Computed values

DFT-r2SCAN gives intermetallic Ta$_{3}$W$_{2}$ (C2/m, #12) a conventional cell volume (Z = 4) of 340.6 Å³.
r²SCAN+rVV10 predicts that IrNb9S20 (P-1) has a conventional cell volume (30 atoms) of 589.5 Å³.
PET-OMat-S (machine-learned potential) gives calcite-type CCdO$_{3}$ a conventional cell volume (hexagonal axes) of 362.1 Å³ and a number of formula units Z of 6.
HSE06+D3 predicts that the chromium tantalum oxide Cr$_{2}$TaO$_{6}$ (P2$_{1}$, #4) has a conventional cell volume (Z = 2) of 182.9 Å³.
MACE-MPA-0 (machine-learned potential) gives the tantalum oxide Ta$_{2}$O$_{5}$ (Cmmm, #65) a conventional cell volume (Z = 2) of 198.8 Å³ and a volume per atom of 14.20 Å³.
PET-MAD-S 1.6 (machine-learned potential) gives intermetallic LaPdGa$_{2}$Al$_{4}$ (P4/mmm, #123) a conventional cell volume of 150.4 Å³ and a number of formula units Z of 1.
r²SCAN+rVV10 gives Ni3Be2Sb2 (R-3m) a conventional cell volume (hexagonal axes) of 302.2 Å³ and a number of atoms in the cell of 21.
PET-OMat-S (machine-learned potential) gives intermetallic Ir$_{2}$MgGa (Fm$\bar{3}$m, #225) a conventional cell volume of 231.6 Å³, a number of formula units Z of 4 and a volume per atom of 14.48 Å³.
DFT-r2SCAN gives the manganese copper arsenide MnCuAs (Pnma, #62) a conventional cell volume (12 atoms) of 181.9 Å³ and a volume per atom of 15.16 Å³.
DFT-PBEsol predicts that CGe$_{3}$Si$_{4}$ (P$\bar{4}$3m, #215) has a conventional cell volume of 144.6 Å³ and a number of formula units Z of 1.
PBEsol+SOC gives tetragonal H$_{2}$LiN a conventional cell volume (32 atoms) of 246.5 Å³.
CHGNet 0.3.0 (machine-learned potential) gives full-Heusler Pd$_{2}$ScSn a conventional cell volume of 287.3 Å³ and a number of atoms in the cell of 16.
DFT-PBEsol gives the iron hafnium fluoride FeHfF$_{6}$ (Fm$\bar{3}$m, #225) a conventional cell volume of 528.6 Å³, a number of atoms in the cell of 32 and a volume per atom of 16.52 Å³.
PET-OMat-S (machine-learned potential) predicts that the barium nickel germanide BaNi$_{2}$Ge (P6$_{3}$/mmc, #194) has a conventional cell volume (8 atoms) of 167.2 Å³.
DFT-PBE predicts that MgN$_{2}$Si (P3m1, #156) has a conventional cell volume of 44.43 Å³, a number of formula units Z of 1 and a volume per atom of 11.11 Å³.
DFT-r2SCAN gives Ba$_{4}$LiO$_{12}$Sb$_{3}$ (Im$\bar{3}$m, #229) a conventional cell volume (40 atoms) of 559.2 Å³.
DFT (LDA) predicts that Sr2LaNi (P4mm) has a conventional cell volume of 126.1 Å³ and a number of formula units Z of 1.
DFT-PBEsol gives H$_{3}$IK$_{4}$ (Pm$\bar{3}$m, #221) a conventional cell volume (Z = 1) of 254.4 Å³.
vdW-DF3-opt2 predicts that CaHNSr (Imma, #74) has a conventional cell volume of 561.0 Å³ and a number of atoms in the cell of 32.
PET-OMat-S+D3(BJ) (machine-learned potential) gives SeTeW (P$\bar{6}$m2, #187) a conventional cell volume (Z = 4) of 265.0 Å³.
MACE-MPA-0 (machine-learned potential) gives hexagonal OZr a conventional cell volume (6 atoms) of 78.85 Å³.
SCAN0 gives the cesium yttrium bismuth hydride CsYBiH (P3m1, #156) a conventional cell volume (4 atoms) of 151.8 Å³.
GFN1-xTB (tight binding) predicts that the sodium silver chloride NaAg$_{4}$Cl$_{5}$ (C2/m, #12) has a conventional cell volume (Z = 2) of 414.6 Å³.
DFT (LDA) gives the potassium rhenium hydride K$_{2}$ReH$_{9}$ (P$\bar{6}$2m, #189) a conventional cell volume (Z = 3) of 396.4 Å³.
DFT-r2SCAN predicts that the iron tin silicide FeSnSi$_{2}$ (Cmcm, #63) has a conventional cell volume of 236.7 Å³, a number of atoms in the cell of 16 and a volume per atom of 14.79 Å³.
DFT-PBEsol gives ZrRuP (Pnma) a conventional cell volume (Z = 4) of 179.6 Å³ and a volume per atom of 14.97 Å³.
AM05 gives Sc2GeHfO7 (Cm) a conventional cell volume (22 atoms) of 297.2 Å³ and a volume per atom of 13.51 Å³.
HISS predicts that ordered HgAs$_{0.25}$P$_{1.75}$ (P1, #1) has a conventional cell volume (12 atoms) of 276.7 Å³.
DFT-r2SCAN predicts that the calcium arsenide CaAs$_{3}$ (C2/m, #12) has a conventional cell volume (16 atoms) of 374.3 Å³.
DFT-HSE06 gives AlB$_{2}$Ga$_{5}$N$_{8}$ (P3m1, #156) a conventional cell volume of 158.2 Å³, a number of formula units Z of 1 and a volume per atom of 9.885 Å³.
r²SCAN+rVV10 predicts that the magnesium aluminum selenide Mg$_{2}$Al$_{2}$Se$_{5}$ (R$\bar{3}$m, #166) has a conventional cell volume (hexagonal axes) of 625.0 Å³ and a number of atoms in the cell of 27.
DFT-r2SCAN gives intermetallic MnPd$_{2}$ (Pnma, #62) a conventional cell volume (12 atoms) of 178.7 Å³.